Within r2SCAN+rVV10, cesium palladium selenide (Cs$_{2}$PdSe$_{4}$) (Ibam, orthorhombic) is found to have a total magnetic moment of 0.00 μB per formula unit. Within DFT (r2SCAN), fluorite-type cobalt dihydride is found to have a net magnetisation per formula unit of 0.00 Bohr magnetons.